First-principles data

Calculations on Li$_2$TaVO$_6$ (R$\bar{3}$) with DFT (PBE) yield a cell volume V (hexagonal axes) of 303.7 Å³ and a number of atoms in the cell of 30.

Calculations on LiAlSe2 (Pna21) with SevenNet-l3i5+D3(BJ) (machine-learned potential) yield a unit cell volume (16 atoms) of 362.1 Å³ and a volume per atom of 22.63 Å³.

With PET-OMat-S (machine-learned potential), we obtain for Cs$_2$SnGeCl$_6$ (P4/mmm) a volume of the conventional unit cell of 332.4 Å³ and a number of formula units Z of 1.

Calculations on RbCr$_3$Te$_5$ (C2/m) with r2SCAN+rVV10 yield a volume of the conventional unit cell (Z = 4) of 1011 Å³ and a volume per atom of 28.08 Å³.